At the r²SCAN with spin-orbit coupling, self-consistent level, Mn4PbSb3 (P-6m2) shows a MAE per unit volume K in r2SCAN with self-consistent spin-orbit coupling of 2.13 MJ/m³ and a MAE per magnetic atom (r2SCAN, self-consistent) of 0.587 meV.